formula; symmetry; system; method; remark; result
Ba4Ge5Si2; P2/m; -; r2SCAN meta-GGA; -; "permittivity at 633 nm (ε1) 2.7; permittivity at 633 nm (ε2) 15"
tetragonal Ba2CaMoO6; I4/m; (001)-oriented surface, against: GaAs; r2SCAN+rVV10; "from the mean of two faces 1.1 eV apart; about 1.1 eV more on a face of like energy"; "surface semilocal ionisation energy 5.19 eV; surface semilocal electron affinity 2.63 eV"
tetragonal ScHfIn; I4mm; -; r2SCAN meta-GGA; -; "mean Bader basin volume (Sc) 13.2 Å³; mean Bader basin volume (Hf) 25.4 Å³; mean Bader basin volume (In) 28.7 Å³"
tetragonal CaSbSe2F; P4/nmm; -; HSE06 hybrid DFT; -; calculated band gap 0.00 eV
hexagonal La3UO6Cl3; P63/m; -; r2SCAN meta-GGA; -; static dielectric constant 21.1
Zn2AlNS2; Cmc21; -; r2SCAN meta-GGA; -; calculated smallest direct gap 3.037 eV
tetragonal HfTiO4 (hafnium titanate); I41/a; -; r2SCAN meta-GGA; without LO-TO splitting; highest zone-center phonon 786 cm⁻¹
triclinic Li5Ni4MnO10; P-1; -; r2SCAN+U; -; "other spins edge below the valence band top 0.81 eV; other spins edge above the conduction band bottom 1.39 eV"
monoclinic I2Br; C2; +0.5% uniaxial strain along [100]; r2SCAN+D3(BJ); doubtful; hole mass (harmonic mean over directions) 0.969 m_e
Hf2AlN MAX phase; P63/mmc; (0001)-oriented surface; r2SCAN meta-GGA; on the Hf side of (0001), next to Hf; energy of H2O's fragments side by side in r2SCAN -3.52 eV
ZnSnSb2 (100) with a MnO (100) overlayer; -; -; r2SCAN+rVV10 with HSE06 band edges; -; "valence offset (film less substrate) -1.02 eV; conduction offset (film less substrate) 1.62 eV"
orthorhombic Cd5P2I4; C222; (010)-oriented surface; r2SCAN+rVV10; -; surface energy 0.24 J/m²
NiPtO3; R-3; (0001) surface, ending in Ni over 3 O, from the bulk band edges; r2SCAN+U; -; surface ionization energy 5.56 eV
HgIn2Se2Te2; C2; -; HSE06 hybrid DFT; -; calculated band gap 1.21 eV
orthorhombic C2H3N (methyl cyanide); Cmc21; at 3 GPa; HSE06+BSE; -; "binding energy of the lowest direct exciton 2.909 eV; energy of the lowest bright exciton 5.125 eV; refractive index at 589 nm with excitons 1.727"
triclinic Lu2Te5O13; P-1; -; r2SCAN+rVV10; -; electron effective mass 1.20 electron masses
trigonal SiBi4Se7; P-3m1; -; r2SCAN+rVV10; -; "elastic constant C33 41.07 GPa; elastic constant C44 21.01 GPa; Poisson's ratio (Hill average) 0.239"
tetragonal ThOsSi3; I4mm; -; r2SCAN meta-GGA; -; bulk modulus 141 GPa
cubic PdBiSb; F-43m; -; r2SCAN+rVV10; -; states at Fermi level with spin-orbit coupling 0.27 per eV per atom
beta-thallium(I) tellurite; -; substitutional lead impurity at the thallium site, site 4e at 0.0 0.23 0.39, in the growth that favours it most; r2SCAN+rVV10 with HSE06 band edges; -; "formation energy with Fermi level at valence band top (charge +1) -1.35 eV; formation energy with Fermi level at valence band top (charge -1) 3.98 eV"
monoclinic IrSiTe; P21/c; p-type transport; HSE06 + SOC; -; "Seebeck coefficient at 600 K (doping 1e+18 per cm³) 660 μV/K; Seebeck coefficient at 600 K (doping 1e+19 per cm³) 463 μV/K; Seebeck coefficient at 600 K (doping 1e+20 per cm³) 273 μV/K; Seebeck coefficient at 600 K (doping 1e+21 per cm³) 116 μV/K"
Sr2AlNbO6; Fm-3m; -; r2SCAN meta-GGA; -; highest NQR line (O) 0.333 MHz
Ca2AgZn4Si3; P-4m2; -; r2SCAN meta-GGA; -; "interband ε2 (0.5 eV) 19; interband ε2 (0.75 eV) 13; interband ε2 (1 eV) 18; interband ε2 (1.25 eV) 16; interband ε2 (1.5 eV) 14; interband ε2 (2 eV) 14"
trigonal CsPrCr2O8; P-3m1; -; r2SCAN meta-GGA; -; volume 20.9 Å³ per atom
Na2PmBiS4; P2/m; -; HSE06 hybrid DFT; 4f levels left out; calculated band gap 2.64 eV
rhombohedral HgHfN2; R-3m; -; PBE0-1/3; -; calculated band gap 2.85 eV
monoclinic Ca2Pb2MgSnTe6; C2/m; -; HSE06 hybrid DFT; -; "calculated least direct gap 1.45 eV; calculated band gap with spin-orbit coupling 0.83 eV"
tetragonal NiIrSbO6; P42nm; at 300 K; r2SCAN+U; -; "lattice thermal conductivity (a) 28 W/(m K); lattice thermal conductivity (b) 28 W/(m K); lattice thermal conductivity (c) 36 W/(m K)"
rhombohedral Rb3In(OH)6; R-3c; -; r2SCAN meta-GGA; -; "field gradient Vzz (H) 4.62 ×10²¹ V/m²; field gradient's asymmetry (H) 0.02; quadrupole coupling size (H) 0.319 MHz; highest NQR line (H) 0.241 MHz"
K (110) deposited on N-terminated TaN (0001) (tungsten carbide structure); -; -; r2SCAN+rVV10; -; "work of separation 1.89 J/m²; work of adhesion (at most twice the metal's surface energy) 0.26 J/m²; contact angle 0 degrees; spacing 2.04 Å"
tetragonal CoNi9Ge2; P4/mmm; -; r2SCAN meta-GGA; -; "electrons per atom (filled shells, Co 3d) 7.6; band centre from the Fermi level (filled shells, Co 3d) -3.04 eV; electrons per atom (filled shells, Ni 3d) 8.8; band centre from the Fermi level (filled shells, Ni 3d) -2.21 eV; electrons per atom (filled shells, Ge 4s) 1.5; band centre from the Fermi level (filled shells, Ge 4s) -9.90 eV"
triclinic InSn5; P-1; -; r2SCAN meta-GGA; -; "interband ε2 (0.5 eV) 87; interband ε2 (0.75 eV) 32; interband ε2 (1 eV) 26; interband ε2 (1.25 eV) 34; interband ε2 (1.5 eV) 49; interband ε2 (2 eV) 31"